Calculated properties

Calculations on monoclinic CrTiCP [Pm, no. 6] with GGA-PBEsol yield a cell volume V of 89.87 Å³ and a number of atoms in the cell of 8. Calculations on orthorhombic Na₃AuH₄ [Pmn2₁, no. 31] with r²SCAN yield a unit cell volume of 233.0 Å³ and a number of atoms in the cell of 16. Calculations on Sc4InN5 [I4/mmm] with GGA-PBE yield a unit cell volume of 237.2 Å³, a number of formula units Z of 2 and a volume per atom of 11.86 Å³. With r²SCAN, we obtain for tetragonal Ti₆C₂O [P4₂/mnm, no. 136] a cell volume (Z = 2) of 229.7 Å³ and a volume per atom of 12.76 Å³. With r²SCAN, we obtain for Magnéli phase V₄O₇ a cell volume (22 atoms) of 220.2 Å³ and a volume per atom of 10.01 Å³. Calculations on monoclinic SOBr₂ [P2₁/m, no. 11] with PBEsol+D3 (remark: doubtful: it relaxed to a cell whose proportions differ from the given one's by over 8%) yield a unit cell volume (8 atoms) of 191.0 Å³ and a volume per atom of 23.87 Å³. Calculations on tetragonal Nb₄FeSi [I422, no. 97] with r²SCAN yield a volume of the unit cell (Z = 2) of 193.9 Å³ and a volume per atom of 16.16 Å³. Calculations on orthorhombic TiCu₂ [Cmcm, no. 63] with GGA-PBEsol yield a cell volume (Z = 4) of 154.1 Å³ and a volume per atom of 12.84 Å³. With GGA-PBE, we obtain for Ba2MnSnO6 [P-3m1] a unit-cell volume (10 atoms) of 158.0 Å³. With r²SCAN, we obtain for Cu2HfSeS2 [C2/m] a volume of the unit cell (24 atoms) of 457.4 Å³. Calculations on rhombohedral NaLaO₂ [R3̄m, no. 166] with GGA-PBEsol yield a volume of the conventional unit cell (hexagonal axes) of 190.7 Å³, a number of atoms in the cell of 12 and a volume per atom of 15.89 Å³. With HSE06+D3, we obtain for monoclinic ordered HfSe₀.₄S₂.₆ [P2₁/m, no. 11] a unit cell volume of 792.0 Å³ and a number of atoms in the cell of 40. With r²SCAN, we obtain for monoclinic Li₂₅Zr₁₂CN₂₃ [Cm, no. 8] a cell volume V of 1225 Å³ and a number of formula units Z of 2. With PET-OMat-S (machine-learned potential), we obtain for TaGe2 [P6222] a volume of the conventional unit cell of 148.2 Å³, a number of atoms in the cell of 9 and a volume per atom of 16.46 Å³. Calculations on monoclinic PbNi₂F₉ [C2, no. 5] with r²SCAN+U yield a volume of the conventional unit cell (48 atoms) of 603.4 Å³ and a volume per atom of 12.57 Å³. With N12, we obtain for tetragonal ScNi₂Si₃ [I4/mmm, no. 139] a unit cell volume of 325.5 Å³ and a number of atoms in the cell of 24.